First-principles data

- GeO₃Zn (R3̄c, no. 167): DFT (PBEsol) lowest optical phonon frequency at Γ (imaginary shown as negative) -124.4 cm⁻¹
- magnesium rhodium zinc boride (Mg₃Rh₃Zn₂B) (P6̄2m, no. 189): r2SCAN meta-GGA V/N 13.7 Å^3/atom